Simulation summary

DFT (r2SCAN) run on KVNiAs2 (I-4m2) finished: formation energy = -0.58 eV/atom
DFT (r2SCAN) run on Sc4As3S (Pm-3m) finished: formation energy = -1.75 eV/atom
DFT (r2SCAN) run on LiLuTi2O6 (Pnma) finished: volume = 10.1 Å³/atom
r²SCAN+rVV10 run on PtSe2 (R-3m) finished: mean Bader charge (Pt) = 0.17 e, mean Bader charge (Se) = -0.09 e
DFT (PBEsol) run on Sr2AuAl (R3m), keeping the Sr2PdAl lattice finished: resistivity times mean free path, ρλ (along c) = 20.98 10⁻¹⁶ Ω m²
DFT (r2SCAN) run on Ni5Si3 (P63/mcm) finished: interband ε2 (0.5 eV) = 36, interband ε2 (0.75 eV) = 21, interband ε2 (1 eV) = 16, interband ε2 (1.25 eV) = 24, interband ε2 (1.5 eV) = 28, interband ε2 (2 eV) = 18
DFT (r2SCAN) run on Zr4Pt2O (I4/mmm) finished: mean Bader charge (Zr) = 1.66 e, mean Bader charge (Pt) = -2.58 e, mean Bader charge (O) = -1.49 e
DFT (r2SCAN) run on Zn4Ga5Al2 (C2/m) finished: plasma frequency = 7.38 eV, rms Fermi velocity = 10.2 ×10⁵ m/s, resistivity times mean free path = 10.1 ×10⁻¹⁶ Ω m², lowest plasma frequency = 6.24 eV, highest plasma frequency = 8.01 eV, resistivity times mean free path along best axis = 8.99 ×10⁻¹⁶ Ω m²
DFT (r2SCAN) run on LaNiCu2 (Cmcm) finished: electrons per atom (filled shells, La 5d) = 2.5, band centre from the Fermi level (filled shells, La 5d) = -2.52 eV, electrons per atom (filled shells, La 4f) = 0.2, band centre from the Fermi level (filled shells, La 4f) = -1.97 eV, electrons per atom (filled shells, Ni 3d) = 8.9, band centre from the Fermi level (filled shells, Ni 3d) = -1.76 eV
DFT (PBEsol) run on ordered Hf0.5Ti0.5V5 (C2/m) finished: volume = 13.9 Å³/atom
r²SCAN+DMFT at 600 K with a fixed double counting run on TiFe14Al (Cmmm) finished: magnetic ions' share of the states at the poorer edge of the gap by DMFT, taken as 0 if there is no gap or a wide band sets it = 0.00 %, mean lasting moment of the Fe atoms by DMFT = 1.50 μB
vdW-DF2 run on AlO (Imm2), (010) plane strained biaxially by -1% finished: hole mass (harmonic mean over directions) = 1.504 m_e, energy relative to the unstrained cell = 2.081 meV/atom, mean in-plane stress, positive in tension = -2.173 GPa
DFT (r2SCAN) run on UNi2SiC (Cmcm) finished: sizes of spin moments (with spin-orbit coupling, U) = 1.30 μB
evGW0 from r²SCAN run on chalcopyrite ZnSiP2 (I-42d) finished: least direct gap by evGW0 = 2.27 eV; vs experimental value: smallest direct gap 3.03 eV (80 K, thermoreflection)
DFT (r2SCAN) run on Mg3Rh2Si (Fd-3m) finished: absorption of a small sphere in water (400 to 700 nm) = 13 μm²/μm³, absorption of a small sphere in water (700 to 1350 nm) = 5.6 μm²/μm³
EAM (force field) run on AgCu2Al2 (P4/mbm) finished: shear modulus (Hill average) = 21.85 GPa, Young's modulus (Hill average) = 61.23 GPa, elastic constant C11 = 112.5 GPa, elastic constant C12 = 102.3 GPa, elastic constant C13 = 85.46 GPa, elastic constant C33 = 166.6 GPa
DFT (PBEsol) run on RuF2I2 (Cmmm) (remark: not the ground state) finished: net magnetic moment = 0.04 μB/atom
HSE06 + spin-orbit coupling run on trigonal Mg3Bi2, CB electrons finished: highest power factor over relaxation time (300 K) = 10 ×10¹⁰ W/(m K² s), highest power factor over relaxation time (600 K) = 34 ×10¹⁰ W/(m K² s), highest power factor over relaxation time (900 K) = 62 ×10¹⁰ W/(m K² s)
r²SCAN+rVV10 run on InGaSb2(100) [zincblende (110)] on top of Pb2O3(100) finished: work of separation = 0.65 J/m², shortest distance across = 1.77 Å, interface dipole = -0.09 eV
DFT (r2SCAN) run on La2Pd4GeP3 (P4mm) finished: states at the Fermi level = 0.35 per eV per atom
DFT-LDA run on Pb2MgSSe2 (Imm2) finished: mean electron effective mass = 0.20 m_e
DFT (r2SCAN) run on La4AlGe (F-43m) finished: states at the Fermi level per eV per atom of its element (La 5d) = 0.99, states at the Fermi level per eV per atom of its element (La 4f) = 0.092, states at the Fermi level per eV per atom of its element (Al 3p) = 0.42, states at the Fermi level per eV per atom of its element (Ge 4s) = 0.016, states at the Fermi level per eV per atom of its element (Ge 4p) = 0.22
DFT (r2SCAN) run on Hf2BiS (P63/mmc) finished: bulk modulus = 117 GPa
DFT (r2SCAN) run on Ba4Nb2TeO12 (R3m) finished: mean electron effective mass = 1.70 m_e
DFT (r2SCAN) run on CaPdBi (Pnma) finished: elastic constant (C44) = 28.9 GPa, elastic constant (C55) = 26.3 GPa, elastic constant (C66) = 22.6 GPa
DFT (r2SCAN) run on Ag3In2Ga (Cmcm) finished: field gradient Vzz (In) = -8.42 ×10²¹ V/m², field gradient's asymmetry (In) = 0.25, quadrupole coupling size (In) = 157 MHz, highest NQR line (In) = 26.1 MHz, field gradient Vzz (Ga) = -6.70 ×10²¹ V/m², field gradient's asymmetry (Ga) = 0.34
r²SCAN+SOC run on Ti3C2 (R-3c), keeping the Mo3C2 lattice finished: density of states within about 0.2 eV of the Fermi level = 0.573 states/eV per atom
r²SCAN+U run on monoclinic UMo5O16 finished: nearest neighbours (Mo–O) = 1.69 Å, nearest neighbours (U–O) = 2.06 Å
r²SCAN+rVV10 run on LaNi2In2 (C2/m) finished: density = 7.98 g/cm³, energy above competing phases = 2 meV/atom, cohesive energy = 4.32 eV/atom, states at Fermi level = 0.56 per eV per atom
r²SCAN+rVV10 run on Sr2LaGaSe5 (Cmc21) finished: elastic constant (C44) = 18.0 GPa, elastic constant (C55) = 36.5 GPa, elastic constant (C66) = 23.9 GPa
r²SCAN+rVV10 run on P6/mmm La10Si8O3(10-10) on Fm-3m Pd(111) finished: work of separation = 3.74 J/m², shortest distance across = 2.34 Å, contact potential = -2.35 eV
DFT (r2SCAN) run on RhPt4Cu4 (I4/mmm) finished: nearest neighbours (Cu–Cu) = 2.57 Å, nearest neighbours (Pt–Pt) = 2.66 Å, nearest neighbours (Rh–Pt) = 2.70 Å